Within PBEsol, InS (I4/mmm) is found to have a unit cell volume of 174.0 Å³ and a number of atoms in the cell of 8.

Within MACE-MPA-0 (machine-learned potential), In₂GaAl₂As₅ (Cm) is found to have a volume of the unit cell of 515.1 Å³ and a number of atoms in the cell of 20.

SrV₂O₆ (Cc) was studied in r2SCAN, where its volume of the unit cell equals 475.2 Å³ and its number of atoms in the cell equals 36.

MnFe₂Sn₃ (Cmmm) was studied in r2SCAN, where its volume of the unit cell (12 atoms) equals 224.5 Å³.

NaV2O4 (I41/amd) was studied in r2SCAN, where its cell volume V equals 309.4 Å³, its number of atoms in the cell equals 28 and its volume per atom equals 11.05 Å³.

Within PBEsol, FeCo₂Ir₂ZnGa₂ (P-4m2) is found to have a unit cell volume (Z = 1) of 100.1 Å³.

Within r2SCAN, CdIn₂SiO₆ (R-3) is found to have a cell volume (hexagonal axes) of 342.8 Å³, a number of formula units Z of 3 and a volume per atom of 11.43 Å³.

SnSO₄ (Cmcm) was studied in r2SCAN, where its conventional cell volume equals 360.7 Å³, its number of atoms in the cell equals 24 and its volume per atom equals 15.03 Å³.